* film of amorphous Zr0.9La0.1O1.19N0.51 on GaN: r2SCAN with hybrid band edges (remark: a learned potential made the glass) VBO (barrier for holes) -0.196 eV
* Mo3Re/amorphous HfSiO4 interface: r2SCAN with HSE06 band edges (remark: a learned potential made the glass; doubtful) ΦBp 4.68 eV
* film of amorphous HfTiO4 on 4H-SiC: r2SCAN with hybrid band edges (remark: a learned potential made the glass) VBO (barrier for holes) 1.997 eV
* film of amorphous Si0.6Be0.4O1.6 on 4H-SiC: r2SCAN with hybrid band edges (remark: a learned potential made the glass) VBO (barrier for holes) 3.64 eV
* Sr3Be on amorphous Al2O3: r2SCAN with HSE06 band edges (remark: a learned potential made the glass; doubtful) ΦBp 5.169 eV
* amorphous Ta0.6Si0.4O2.3 on 4H-SiC: r2SCAN with hybrid band edges (remark: a learned potential made the glass) VBO (barrier for holes) 2.394 eV
* crystalline Ir/amorphous HfO2 interface, interfacial oxygen 7 nm⁻²: r2SCAN with HSE06 band edges (remark: a learned potential made the glass; doubtful) ΦBp 1.743 eV
* film of amorphous Ta0.7In0.3O2.2 on 4H-SiC: r2SCAN with hybrid band edges (remark: a learned potential made the glass) VBO (barrier for holes) 2.27 eV
* largely disordered Pt3Tl on amorphous Al2O3 with 2 O/nm² between them: r2SCAN with HSE06 band edges (remark: a learned potential made the glass; doubtful) ΦBp 2.835 eV
* crystalline Ti3MoN4/amorphous ZrO2 interface, interfacial oxygen 7 nm⁻²: r2SCAN with HSE06 band edges (remark: a learned potential made the glass; doubtful) ΦBp 2.748 eV
* amorphous Ti0.9Al0.1O1.67N0.19 on GaN: r2SCAN with hybrid band edges (remark: a learned potential made the glass) VBO (barrier for holes) 0.361 eV
* amorphous Er0.6Si0.4O1.7 on GaN: r2SCAN with hybrid band edges (remark: a learned potential made the glass; 4f levels left out) VBO (barrier for holes) 1.055 eV